Calculated properties

| Formula | Space group | Theory | Result |
|---|---|---|---|
| Pt2NiSi2 (platinum nickel silicide) | P3m1 | GAM | unit-cell volume (10 atoms) 156.2 Å³ |
| Sr2TiMnO6 (strontium titanium manganese oxide) | Fm-3m | LDA | unit-cell volume (Z = 4) 436.9 Å³ |
| LiMgPdGa | F-43m | r2SCAN+rVV10 | unit-cell volume (16 atoms) 237.9 Å³ |
| corundum-type In2O3 | - | PBE | unit-cell volume (hexagonal axes) 403.0 Å³; number of atoms in the cell 30 |
| VRh8 | I4/mmm | HISS | unit-cell volume 238.7 Å³; number of formula units Z 2; volume per atom 13.26 Å³ |
| Cl2HgO2Pb2 | C2/m | r2SCAN | unit-cell volume 311.8 Å³; number of formula units Z 2; volume per atom 22.27 Å³ |
| ordered In0.5Al0.5As0.25P0.75 | P-4m2 | LDA | unit-cell volume 182.5 Å³; number of atoms in the cell 8; volume per atom 22.82 Å³ |
| NbNi2Ir | Cmcm | r2SCAN | unit-cell volume (Z = 4) 208.8 Å³ |
| Co6PtPd intermetallic | Fm-3m | r2SCAN | unit-cell volume 391.4 Å³; number of atoms in the cell 32 |
| Y3LuCo4 intermetallic | Cm | PET-MAD-S 1.6 (machine-learned potential) | unit-cell volume 315.9 Å³; number of formula units Z 2 |
| IrSn intermetallic | R-3m | PET-OMAD-S (machine-learned potential) | unit-cell volume (hexagonal axes, Z = 3) 105.3 Å³ |
| Ta | Im-3m | SCAN | unit-cell volume (2 atoms) 35.03 Å³ |
| beta-GeTe | - | LDA+SOC | unit-cell volume (8 atoms) 203.5 Å³; volume per atom 25.44 Å³ |
| L12 Ir3Sc | Pm-3m | SCAN+rVV10 | unit-cell volume (4 atoms) 57.87 Å³ |
| TiSiC2 | P-4m2 | r2SCAN+rVV10 | unit-cell volume (4 atoms) 46.79 Å³ |
| Ga2InSSeTe | Cm | r2SCAN+D3(BJ) | unit-cell volume (Z = 4) 661.7 Å³ |